Calculated properties

1. C5H3NI2 (space group Fmm2): r2SCAN+rVV10 shifted to the HSE06 gap absorption threshold for vertical transitions at α = 1 μm⁻¹ 4.38 eV, theoretical energy difference ΔE (absorption onset minus band gap) 0.52 eV, absorption threshold for vertical transitions at α = 10 μm⁻¹ 4.43 eV, direct absorption coefficient at 589 nm 0.00 per μm, ideal solar cell efficiency for a 0.5 μm thick absorber with direct absorption only 0.0 %
2. V6MoFe (space group P4/mmm): DFT (r2SCAN) density 7.18 g/cm3
3. Ca3ZnO (space group Pm-3m): DFT (r2SCAN) density 3.02 g/cm3, E_compound − E_competing phases 55 meV atom⁻¹, E_coh per atom 3.45 eV/atom, density of states at the Fermi level 0.52 per eV per atom
4. AgHg2AlTe4 (space group I-42m), (001) surface: r2SCAN+rVV10 E_vac − E_VBM 5.34 eV
5. Sr6Al7O16F (space group I-42d), self-trapped hole: DFT (r2SCAN) stabilisation energy of the self-trapped state 1.22 eV, level energy relative to the VBM (E − E_VBM) 3.45 eV, lattice deformation energy 2.23 eV
6. gallium metaphosphate (GaP3O9) (space group Cc): DFT (r2SCAN) (remark: signs depend on the cell's orientation) electronic part of the linear electro-optic coefficient r23 0.34 pm/V, electronic part of the linear electro-optic coefficient r42 0.34 pm/V, electronic part of the linear electro-optic coefficient r21 0.06 pm/V, electronic part of the linear electro-optic coefficient r11 0.12 pm/V, electronic part of the linear electro-optic coefficient r33 -0.21 pm/V, electronic part of the linear electro-optic coefficient r51 -0.07 pm/V
7. nickel monoaluminide (110)/PtCoO2(01−12): r2SCAN+rVV10 interfacial distance 1.74 Å
8. alpha-gallium nitride, gallium-site iron adjacent to gallium-site cadmium (Fe_{Ga}–Cd_{Ga}): hybrid DFT (HSE06) μ_spin(q = 0) 4 μ_B, μ_spin(q = -1) 5 μ_B